First-principles data

compound  symmetry  functional  conventional cell volume [Å³]  number of formula units Z
Al₅PAs₄  Imm2  PET-MAD-S 1.6 (machine-learned potential)  448.6  2